formula	symmetry	system	functional	remark	result
MoPd3	Pm-3m	-	GGA-PBEsol	-	electronic density of states near the Fermi level (within about 0.4 eV) 1.069 states/eV per atom; maximum atom-resolved spin moment 1.446 Bohr magnetons
Ti2Ni2SiGe	P21/m	-	HSE	doubtful: the average over energy may be far from the value at the Fermi level itself, and can even change the other way	electronic density of states near the Fermi level (within about 0.4 eV) 0.225 states/eV per atom
Sc2PTe2	-	2D sheet	LDA	-	electronic density of states near the Fermi level (within about 0.4 eV) 0.513 states/eV per atom
V2Ir3Zn	P4/mmm	Au substituting for Zn, 1 in 4	HSEsol	-	electronic density of states near the Fermi level (within about 0.4 eV) 0.633 states/eV per atom
hexagonal Y6NiIn2	P-62m, No. 189	-	BLYP	-	electronic density of states near the Fermi level (within about 0.4 eV) 1.352 states/eV per atom
cubic Ti6AgAu	Pm-3, No. 200	1 + 1 superlattice	HSE	-	electronic density of states near the Fermi level (within about 0.4 eV) 0.671 states/eV per atom
orthorhombic ZrTi2N4	Cmcm, No. 63	Sb_{Ti} center, 25% Sb	MS0	-	electronic density of states near the Fermi level (within about 0.4 eV) 0.120 states/eV per atom
HfRhPb	Pnma	-0.75% uniaxial strain along [100]	GGA-PBEsol	-	electronic density of states near the Fermi level (within about 0.4 eV) 0.557 states/eV per atom; E_strained − E_unstrained 0.340 meV per atom; tension-positive uniaxial stress -0.457 GPa
cubic ZrMnCoSn	F-43m, No. 216	-	rev-vdW-DF2	-	electronic density of states near the Fermi level (within about 0.4 eV) 0.827 states/eV per atom
tetragonal Pt2NiCu5	P-4m2, No. 115	-	HSE12s	doubtful: the cells may be in different spin or electronic states, so their differences needn't come from the stated change	electronic density of states near the Fermi level (within about 0.4 eV) 0.323 states/eV per atom
triclinic Ag4Al7	P1, No. 1	-	HISS	-	electronic density of states near the Fermi level (within about 0.4 eV) 0.261 states/eV per atom
orthorhombic VSnS3Se	Ima2, No. 46	+2% biaxial strain in the (001) plane	HSE	doubtful: the cells may be in different spin or electronic states, so their differences needn't come from the stated change	electronic density of states near the Fermi level (within about 0.4 eV) 0.302 states/eV per atom; spin polarisation of the electronic states near the Fermi level 34.31 %; maximum atom-resolved spin moment 1.466 Bohr magnetons
Cd4Sn2SeTe5	P3m1	on the lattice of Pb4Sn2SeTe5	GGA-PBEsol	-	electronic density of states near the Fermi level (within about 0.4 eV) 0.179 states/eV per atom
monoclinic MnWPt10	C2/m, No. 12	-	r2SCAN-L	not the ground state; doubtful	electronic density of states near the Fermi level (within about 0.4 eV) 0.907 states/eV per atom
tetragonal Sr2Ir3AgSn4	P-4m2, No. 115	Cd_{Ag} center, 1 in 4	r2SCAN+SOC	-	electronic density of states near the Fermi level (within about 0.4 eV) 0.582 states/eV per atom
tetragonal LaRu2Ga2B	P4/mmm, No. 123	Cd_{Ga} center, 1 in 8	HISS	-	electronic density of states near the Fermi level (within about 0.4 eV) 0.253 states/eV per atom
monoclinic Au3Sb2	P21/c, No. 14	Cd_{Au} center (6-fold site), 1 in 18	HSE03	-	electronic density of states near the Fermi level (within about 0.4 eV) 0.297 states/eV per atom
tetragonal HfCu2Si2	I4/mmm, No. 139	-	HSE	-	electronic density of states near the Fermi level (within about 0.4 eV) 0.217 states/eV per atom
monoclinic Ta3NbGa2B2	Cm, No. 8	-	GGA-PBEsol	-	electronic density of states near the Fermi level (within about 0.4 eV) 0.332 states/eV per atom; Voigt–Reuss–Hill shear modulus 112.0 GPa; Hill-averaged Young's modulus 278.3 GPa; max. Γ phonon freq. (computed cell) 730.0 cm-1; Ta2GaB–Nb2GaB mixing energy (R3m endmembers as reference) 1.434 meV per atom; Poisson's ratio from the Hill-averaged bulk and shear moduli 0.242
monoclinic Li2Sn3GeTe6	C2/m, No. 12	-	SCAN	-	electronic density of states near the Fermi level (within about 0.4 eV) 0.345 states/eV per atom
6R-TaSe2	-	-	LDA	-	electronic density of states near the Fermi level (within about 0.4 eV) 0.567 states/eV per atom
monoclinic HfTi5C3	C2/m, No. 12	-	mBEEF	-	electronic density of states near the Fermi level (within about 0.4 eV) 0.627 states/eV per atom
MoSi2-type Cr2Al	-	Zr_{Cr} center, 1 in 18	r²SCAN	-	electronic density of states near the Fermi level (within about 0.4 eV) 0.732 states/eV per atom
Ti5Nb5Si6	Cm	neutral Nb vacancy (next to 6 Nb, 5 Si and 4 Ti), 48-atom cell	GGA-PBEsol	-	electronic density of states near the Fermi level (within about 0.4 eV) 0.744 states/eV per atom